| formula | space group | theory | result |
|---|---|---|---|
| Li(110) on TaSi2(10-11), lattice match 4 | - | r2SCAN+rVV10 | separation work 2.21 J/m2; shortest distance across the interface 2.43 Å; ΔΦ (Li relative to TaSi2) -1.78 eV |
| monoclinic ZnP4O11 | P2_1/c | r²SCAN | r2SCAN band gap without spin-orbit coupling 5.78 eV |
| orthorhombic NpNa2O4 | Pbam | r2SCAN+U | size of the spin moment per neptunium atom with spin-orbit interaction included 0.85 μ_B |
| tetragonal PtBaSb | I4_1md | r2SCAN+rVV10 | density of electronic states at εF 0.49 per eV per atom |